Simulation summary

formula, symmetry, method, bulk modulus [GPa]
Mg₂GeS₄, "Fd3̄m, #227", SevenNet-0 (machine-learned potential), 69
Cu₃SiTe₄, "I4̄2m, #121", r2SCAN+rVV10, 64
AgIn₂SbTe₂, "I4̄m2, #119", rVV10, 38
Cs₄SrSn₃Se₉, "R3, #146", r2SCAN+rVV10, 20
YScO₂, "R3̄m, #166", r2SCAN meta-GGA, 125
ThAl₃, "P6₃/mmc, #194", r2SCAN meta-GGA, 89
MnPtO4, P21/c, r2SCAN+U, 233
Ta₂Nb₃B₆, "Cmmm, #65", r2SCAN meta-GGA, 290
Pd2As, P-62m, r2SCAN meta-GGA, 153
HfNiAu, "I4mm, #107", r2SCAN meta-GGA, 174
Ba₂SrIn, "P4/mmm, #123", r2SCAN meta-GGA, 14
RePd₈, "I4/mmm, #139", GFN1-xTB (tight binding), 143
ZnMnCl₄, "R3̄m, #166", r2SCAN+U+rVV10, 26
Sr₄OF₆, "P4₂/nmc, #137", r2SCAN meta-GGA, 70
TlKHgTe, F-43m, PET-OMat-S (machine-learned potential), 17
LuCoSn, "Pnma, #62", r2SCAN meta-GGA, 81
Y₃Mg₃RhCuAg, "P6̄, #174", r2SCAN meta-GGA, 65
Pd₃Al, "I4/mmm, #139", PET-MAD-S 1.6 (machine-learned potential), 156
ErMnGe, "Pnma, #62", r2SCAN meta-GGA, 86
Fe₂Rh, "Cmmm, #65", r2SCAN meta-GGA, 210
NaBa₃IrO₆, "R3̄c, #167", r2SCAN meta-GGA, 94
RbAsS₂, "Cc, #9", DFT-LDA, 17
Sc3Ag2Au, P4/mmm, r2SCAN meta-GGA, 97
Pb₂CaAsBr₂Cl, "P4/mmm, #123", HSE06 hybrid DFT, 36